First-principles data

* cubic GaTh (Pm3̄m): PET-OMat-S (machine-learned potential) conventional cell volume (Z = 1) 51.01 Å³
* monoclinic Cd₃LiRbS₄ (Cm): r2SCANh unit cell volume 445.9 Å³, number of formula units Z 2
* monoclinic Ga₂NP (C2/m): PET-OMAD-S (machine-learned potential) unit-cell volume (16 atoms) 248.1 Å³, volume per atom 15.51 Å³
* GdAlO3 (R-3c): PBEsol+U+D4 cell volume V (hexagonal axes, 30 atoms) 304.0 Å³
* BaMg2Sb2 (P-3m1): DFT (LDA) unit cell volume (5 atoms) 154.5 Å³
* trigonal ErLaO₃ (P3m1): MACE-MPA-0 (machine-learned potential) volume of the unit cell (5 atoms) 75.29 Å³
* ScPtAu8 (P4/m): DFT (r2SCAN) cell volume (Z = 1) 173.7 Å³
* tetragonal Cs₂F₄Hg (I4/mmm): DFT (r2SCAN) cell volume V 313.6 Å³, number of formula units Z 2
* InCl (P63/mmc): DFT (r2SCAN) unit cell volume 159.4 Å³, number of atoms in the cell 4
* SrNi4Sn2 (I4/mcm): SevenNet-l3i5 (machine-learned potential) cell volume (Z = 4) 485.5 Å³
* triclinic LiCdBO₃ (lithium cadmium borate) (P1̄): DFT (r2SCAN) unit-cell volume 131.4 Å³, number of atoms in the cell 12
* tetragonal CoIr₂Mn (P4/mmm): DFT (r2SCAN) volume of the conventional unit cell 210.6 Å³, number of formula units Z 4
* cubic Cs₃SbSe₄ (I4̄3m): r2SCAN+rVV10 volume of the conventional unit cell (Z = 2) 634.2 Å³, volume per atom 39.64 Å³
* hexagonal In₃NiRh₂Y₃ (P6̄2m): DFT (r2SCAN) unit-cell volume 185.9 Å³, number of atoms in the cell 9
* monoclinic PdPtS₂Se₂ (P2₁/c): DFT (LDA) unit-cell volume (Z = 2) 238.1 Å³
* CuAgGaBO4 (I-4): r2SCAN+D4 unit cell volume 164.8 Å³, number of atoms in the cell 16, volume per atom 10.30 Å³
* tetragonal BaSSbTh (P4/nmm): r2SCAN+rVV10 unit cell volume 771.8 Å³, number of atoms in the cell 24
* monoclinic BaCs₂S₄Zn₂ (C2/m): DFT (r2SCAN) unit cell volume (18 atoms) 541.8 Å³
* TiSiO4 (R3m): DFT-PBE volume of the conventional unit cell (hexagonal axes, Z = 12) 1499 Å³
* orthorhombic CuNbPdRu (Pmmm): vdW-DF2 cell volume (Z = 1) 63.12 Å³, volume per atom 15.78 Å³
* rhombohedral B₆TiW₂ (R3̄m): DFT-PBE cell volume (hexagonal axes) 236.1 Å³, number of atoms in the cell 27
* YAlSe3 (P63/mmc): DFT-PBEsol unit-cell volume 251.3 Å³, number of atoms in the cell 10
* monoclinic As₂Se₃ (arsenic selenide) (C2/m): HSE06+D3(BJ) unit cell volume (Z = 4) 445.7 Å³
* rhombohedral MgPb₄SSe₄ (R3m): DFT (r2SCAN) volume of the conventional unit cell (hexagonal axes, 30 atoms) 1047 Å³